Formula & Symmetry & Functional & Result \\
\hline
In3LuO9Y2 & No. 185 & hybrid DFT (HSE06) & unit cell volume 414.3 Å³; number of formula units Z 2; volume per atom 13.81 Å³ \\
CaKNaO4Sn & No. 82 & hybrid DFT (HSE06) & unit-cell volume 276.3 Å³; number of atoms in the cell 16 \\
CsBa2O6At & R-3 & PET-MAD-S 1.6 (machine-learned potential) & cell volume V (hexagonal axes, Z = 3) 590.3 Å³; volume per atom 19.68 Å³ \\
ordered HgS0.2Se0.8 & No. 160 & hybrid DFT (HSE06) & volume of the unit cell (hexagonal axes) 862.7 Å³; number of atoms in the cell 30; volume per atom 28.76 Å³ \\